Simulation summary

- NaMgRbTe₂ in I-4m2: HSE unit cell volume (Z = 2) 354.4 Å³
- InZn₂Sb₂ in I4/mmm: HSE unit cell volume (Z = 2) 255.0 Å³
- Ir₂NiO₅ in Cm: r²SCAN+U unit cell volume (160 atoms) 1650 Å³
- Ti₂ZrN₃I₃ in P2₁/m: r²SCAN+rVV10 unit cell volume (18 atoms) 397.8 Å³
- Cd2STe in P3m1: GGA-PBEsol unit cell volume (4 atoms) 116.1 Å³
- KBrF₆ (potassium hexafluorobromate) in R-3m: GGA-PBEsol unit cell volume (hexagonal axes, Z = 3) 395.8 Å³
- Al4PSb3 in Cmmm: DFT-LDA unit cell volume 317.3 Å³, number of atoms in the cell 16
- InRh₃Ca₂ in R-3m: rVV10 unit cell volume (hexagonal axes, 18 atoms) 359.1 Å³
- MnScSi in P4/nmm: GGA-PBEsol unit cell volume 92.98 Å³, number of formula units Z 2, volume per atom 15.50 Å³
- Hf₂PbCaO₆ in Amm2: GGA-PBEsol unit cell volume 267.4 Å³, number of formula units Z 2
- B1 silicon carbide: GGA-PBEsol unit cell volume (8 atoms) 66.15 Å³
- SrCa2Zn3 in P4/mmm: r²SCAN unit cell volume (Z = 1) 155.7 Å³
- SrPd2In in R-3m: r²SCAN unit cell volume (hexagonal axes, 12 atoms) 289.2 Å³
- SrTe (strontium telluride) in P6₃/mmc: PET-MAD-S 1.6 (machine-learned potential) unit cell volume (Z = 2) 151.7 Å³
- Sc₃La₂P₄As in Imm2: CHGNet 0.3.0 (machine-learned potential) unit cell volume 457.9 Å³, number of atoms in the cell 20
- Sn₂YCa in Amm2: r²SCAN unit cell volume (8 atoms) 229.0 Å³, volume per atom 28.63 Å³
- TaSr₂O₄ in I4/mmm: r²SCAN unit cell volume (Z = 2) 203.6 Å³, volume per atom 14.54 Å³
- Cu₂SiSe₃ in Cc: OFR2 unit cell volume (Z = 4) 488.0 Å³
- PdLa in Cmcm: r²SCAN+SOC unit cell volume (8 atoms) 205.0 Å³, volume per atom 25.63 Å³
- IrCa₂O₄ in I4/mmm: r²SCAN unit cell volume 178.0 Å³, number of formula units Z 2
- Al₂InZr in I-4m2: GGA-PBEsol unit cell volume 149.4 Å³, number of atoms in the cell 8
- AsNbO₄ in P-1: rVV10 unit cell volume (12 atoms) 164.0 Å³
- tetradymite-type Te₂Bi₂Se in R-3m: PBEsol+D3 unit cell volume (hexagonal axes, Z = 3) 469.5 Å³, volume per atom 31.30 Å³
- Sn₂SiGeO₈ in Pm: MACE-MPA-0 (machine-learned potential) unit cell volume 128.2 Å³, number of formula units Z 1
- Zr2TiC2 in C2/m: GGA-PBEsol unit cell volume 283.6 Å³, number of formula units Z 4
- NiCo₂O₅B in Pbam: r²SCAN+U unit cell volume 326.5 Å³, number of atoms in the cell 36, volume per atom 9.070 Å³
- MgZnF4 in Cmmm: GGA-PBE unit cell volume 141.4 Å³, number of atoms in the cell 12
- GaAsO3 in R3m: r²SCAN unit cell volume (hexagonal axes, 15 atoms) 186.8 Å³, volume per atom 12.45 Å³
- SrPt5 in P6/mmm: r²SCAN+rVV10+SOC unit cell volume 110.5 Å³, number of formula units Z 1
- Sm-type terbium: optB86b-vdW unit cell volume (hexagonal axes, 9 atoms) 275.3 Å³, volume per atom 30.59 Å³
- Chevrel-phase Mo₆LiSe₈: GFN1-xTB (tight binding) unit cell volume (hexagonal axes, Z = 3) 923.2 Å³, volume per atom 20.52 Å³
- MoAl₂Ba₃O₉ in P-3m1: r²SCAN+D3(BJ)-ATM unit cell volume 184.0 Å³, number of formula units Z 1